Task: estimate the PBEsol result for RhAg2RbF6 (R-3).
Answer: average electron effective mass 0.56 m_e

Q: What does r2SCAN+rVV10 give for Ta2Sb2S7 (Imm2) (evaluated at temperature T = 600 K)?
A: The κ-weighted median phonon group velocity for transport along the most conductive direction is 2.0 km/s and the κ-weighted median phonon lifetime for transport along the most conductive direction is 7.2 ps.

Task: estimate the PBEsol result for Be2Zn3S2Se3 (R3m).
Answer: mh* (harmonic average over directions) 0.356 m_e

Q: What does HSE06 give for AuPd4 (I4/mmm)?
A: The volume is 16 Å^3/atom.

Task: estimate the r2SCAN+SOC result for LiFrPo (P4/nmm).
Answer: energy separation of the spin-split valence bands 0.00 meV, spin-splitting parameter α of the valence band 0.00 eV Å, conduction-electron spin splitting 0.00 meV and spin-splitting coefficient α for conduction electrons 0.00 eV Å

Q: What does r2SCAN with HSE06 band edges give for antisite C on the Al sublattice (CAl) in Al5C3N (P63/mmc) (4f position, fractional coordinates 1/3, 2/3, 0.05, growth conditions that best promote this defect) (remark: further charges may be stable)?
A: The formation energy at the VBM for charge state +1 is 1.65 eV and the formation energy at the VBM for charge state -1 is 5.37 eV.

Q: What does r2SCAN give for BaN6 (P21/m)?
A: The main component Vzz of the EFG tensor at Ba is -6.04 ×10²¹ V/m², the asymmetry parameter η of the Ba EFG tensor is 0.86, the magnitude of CQ(Ba) is 34.5 MHz and the highest NQR transition frequency for Ba is 19.3 MHz.

Q: What does PBEsol give for Zn2NF (I41/amd)?
A: The volume is 11 Å^3/atom.

Q: What does r2SCAN give for a dilute Si dopant in B82-AlZr2 (P63/mmc) (remark: it replaces Al)?
A: The heat of solution ΔH_sol at the solubility limit is 0.55 eV and the ΔV on adding the solute is -5.2 Å³ per solute atom.

Task: estimate the r2SCAN result for RuLuGe (Pnma).
Answer: interband ε2 at 3 eV 13 and interband ε2 at 5 eV 8.3

Q: What does r2SCAN give for Rh2Ni6Cr (C2/m)?
A: The D(EF) is 1.03 per eV per atom.

Task: estimate the r2SCAN result for Cu2Cr3GeS8 (R-3m).
Answer: largest phonon frequency in the Brillouin zone 385 cm⁻¹, phonon band centre 237 cm⁻¹, θD (from mean phonon frequency) 454 K, width of the largest phonon bandgap 13 cm⁻¹, vibrational energy at 0 K 44.1 meV per atom and constant-volume specific heat capacity at 298 K 0.506 kJ/(kg K)

Q: What does r2SCAN give for Ca3LaPt8 (R3m)?
A: The average QTAIM atomic volume of Ca is 12.8 Å^3, the average QTAIM atomic volume of La is 19.8 Å^3 and the average QTAIM atomic volume of Pt is 21.2 Å^3.

Q: What does r2SCAN+rVV10 with HSE06 band edges give for Ta2B(001)/Sr3Sn2O7(100) (remark: this method failed a lab check: a barrier's change between two metals on one substrate)?
A: The Ec − EF at the interface is -0.0855 eV and the EF − Ev at the interface is 4.22 eV.

Q: What does r2SCAN+rVV10 give for UCdNa2Te4 (P2/m)?
A: The size of the spin moment per uranium atom with spin-orbit interaction included is 2.03 μB.

Q: What does r2SCAN+rVV10 give for CdRb2P2Se6 (P21/c)?
A: The number of electrons in occupied 4p states per Rb atom is 6.0, the band center ε_4p − E_VBM of occupied Rb states is -10.50 eV, the number of electrons in occupied 4d states per Cd atom is 10, the band center ε_4d − E_VBM of occupied Cd states is -7.99 eV, the number of electrons in occupied 3p states per P atom is 3.0 and the number of electrons in occupied 4p states per Se atom is 4.7.

Q: What does r2SCAN+rVV10 give for Na3Sr2NpS6 (C2/m)?
A: The energy above the convex hull is 38 meV per atom, the cohesive energy is 4.37 eV/atom, the ρ is 3.86 g cm⁻³ and the SOC-corrected formation energy is -1.828 eV/atom.

Q: What does HSE06 give for V6O7F5 (C2)?
A: The calculated E_gap is 0.8 eV.

Q: What does HSE06 fit to orders, Monte Carlo give for VO2 (C2) (transition: Curie)?
A: The Curie temperature from HSE06 energy mapping is 35 K.

Task: estimate the r2SCAN result for In2PdSrGe (I4mm).
Answer: magnitude of CQ(Pd) 79.2 MHz, highest NQR transition frequency for Pd 23.8 MHz, main component Vzz of the EFG tensor at In 9.19 ×10²¹ V/m², asymmetry parameter η of the In EFG tensor 0.25, magnitude of CQ(In) 172 MHz and highest NQR transition frequency for In 28.5 MHz

Q: What does r2SCAN+rVV10 shifted to the HSE06 gap give for BiInS2 (P21/m)?
A: The long-wavelength index of refraction is 3.47, the electronic contribution to the dielectric constant is 12.1, the real part of the complex refractive index at 589 nm is 3.73, the birefringence Δn at long wavelengths is 1.029, the birefringence (λ = 589 nm) is 0.099 and the direct optical absorption onset E_onset at 1 μm⁻¹ is 0.91 eV.

Q: What does r2SCAN give for CoHfB4 (Pbam)?
A: The compression modulus is 271 GPa.

Task: estimate the r2SCAN result for YbIrIn5 (P4/mmm).
Answer: ytterbium 5d density of states at the Fermi energy per eV per ytterbium atom 0.35, ytterbium 4f density of states at the Fermi energy per eV per ytterbium atom 0.55, iridium 5d density of states at the Fermi energy per eV per iridium atom 0.37, indium 5s density of states at the Fermi energy per eV per indium atom 0.043 and indium 5p density of states at the Fermi energy per eV per indium atom 0.21

Q: What does r2SCAN give for Ru3Y4Li (P4/mmm)?
A: The volume is 20 Å^3/atom.